Calculated properties

Ra₄Bi₂O₉ (P1̄, No. 2); r2SCAN meta-GGA; net magnetic moment 0.00 μB/formula unit
KF₃ (R3̄m, No. 166); HSE06 hybrid DFT; total spin moment per formula unit 0.00 μB